First-principles data

crystal & space group & method & resistivity at 300 K with current parallel to a [μΩ·cm] & resistivity parallel to c at 300 K [μΩ·cm] \\
\hline
Sc4GeSe3 & I4/mmm & r2SCAN & 22 & 30 \\
hexagonal BCo₃FeY & P6/mmm & PBEsol & 130 & 190 \\